{"formula": "Cs2Pr2ThTe6", "sg": "C2/m, #12", "xc": "DFT-HSE06", "remark": "4f levels left out", "calculated lowest direct bandgap [eV]": 2.33, "calculated band gap in the presence of spin-orbit coupling [eV]": 1.78, "calculated lowest direct energy gap with spin–orbit effects [eV]": 2.26}
{"formula": "C4H10TeS2Br4", "sg": "P1, #1", "xc": "DFT-HSE06", "calculated lowest direct bandgap [eV]": 2.99, "calculated band gap in the presence of spin-orbit coupling [eV]": 2.64, "calculated lowest direct energy gap with spin–orbit effects [eV]": 2.74}
{"formula": "Nb2Ir2SnGe", "sg": "Pm", "xc": "DFT-r2SCAN", "calculated lowest direct bandgap [eV]": 1.10, "calculated band gap in the presence of spin-orbit coupling [eV]": 0.77}
{"formula": "C8H10N4O4S", "sg": "P-1, #2", "xc": "DFT-HSE06", "calculated lowest direct bandgap [eV]": 2.56, "calculated band gap in the presence of spin-orbit coupling [eV]": 2.43}
{"formula": "NaTl2PuI6", "sg": "R3, #146", "xc": "r2SCAN+rVV10", "calculated lowest direct bandgap [eV]": 1.02, "calculated band gap in the presence of spin-orbit coupling [eV]": 0.87}
{"formula": "PF3", "sg": "R3m", "xc": "HSE06+D3", "calculated lowest direct bandgap [eV]": 7.47, "ρ [g cm⁻³]": 1.38, "energy relative to competing phases [meV/atom]": 45}
{"formula": "Ra2LuPaO6", "sg": "Fm-3m, #225", "xc": "DFT-HSE06", "calculated lowest direct bandgap [eV]": 5.43, "calculated band gap in the presence of spin-orbit coupling [eV]": 5.08, "calculated lowest direct energy gap with spin–orbit effects [eV]": 5.15}
{"formula": "K2Ge3Te5", "sg": "C2/m", "xc": "DFT-HSE06", "calculated lowest direct bandgap [eV]": 0.39, "calculated band gap in the presence of spin-orbit coupling [eV]": 0.28, "calculated lowest direct energy gap with spin–orbit effects [eV]": 0.35}